First-principles data

Within DFT-PBEsol, L10 FePd is found to have a resistivity ρ at 300 K of 2 μΩ cm.
CaZrGa (P4/nmm) was studied in DFT-PBEsol, where its resistivity ρ at 300 K equals 53 μΩ cm.
Within DFT-PBEsol, Co2Pt3Cu (P4/mmm) is found to have a resistivity ρ at 300 K of 5 μΩ cm.
Within PBEsol+SOC, BaIrCuAl5 (Imm2) is found to have a resistivity ρ at 300 K of 19 μΩ cm.
Zr3B4C (R-3m) was studied in DFT (r2SCAN), where its resistivity ρ at 300 K equals 7 μΩ cm.
As measured, unstrained Au (Fm-3m) has a resistivity of 2.4 μΩ cm (bulk value). Within DFT (r2SCAN), Au (Fm-3m) (ε_[001] = +1.5%, uniaxial) (remark: doubtful: the k-mesh, or the interpolation on it, may be too coarse) is found to have a resistivity ρ at 300 K of 3 μΩ cm.
Within DFT (r2SCAN), ScCo2ZnGe2 (P-3m1) is found to have a resistivity ρ at 300 K of 21 μΩ cm.
HfZrC (P3m1) was studied in DFT-PBEsol, where its resistivity ρ at 300 K equals 24 μΩ cm.
ScV2Ga4 (I4/mmm) was studied in DFT-PBEsol, where its resistivity ρ at 300 K equals 28 μΩ cm.
ScCuGe (P-62m) was studied in DFT (r2SCAN), where its resistivity ρ at 300 K equals 39 μΩ cm.
Within DFT (r2SCAN), IrCu2Zn (I4/mmm) is found to have a resistivity ρ at 300 K of 11 μΩ cm.
Within DFT (r2SCAN), BaZn3Si (I4mm) is found to have a resistivity ρ at 300 K of 28 μΩ cm.
MnGa2 (P4/mmm) was studied in DFT-PBEsol, where its resistivity ρ at 300 K equals 28 μΩ cm.
SrPd2SnSi (P4/nmm) was studied in DFT (r2SCAN), where its resistivity ρ at 300 K equals 33 μΩ cm.
Within PBEsol+SOC, ThNiIn (P-62m) is found to have a resistivity ρ at 300 K of 59 μΩ cm.
Cu3In2 (P-3m1) was studied in DFT-PBEsol, where its resistivity ρ at 300 K equals 7 μΩ cm.
Within DFT-PBEsol, HfPdAl2 (P4/mmm) is found to have a resistivity ρ at 300 K of 13 μΩ cm.
Ti2InB2 (Cmmm) was studied in DFT-PBEsol, where its resistivity ρ at 300 K equals 20 μΩ cm.
Zr5C3N2 (R-3m) was studied in DFT (r2SCAN), where its resistivity ρ at 300 K equals 13 μΩ cm.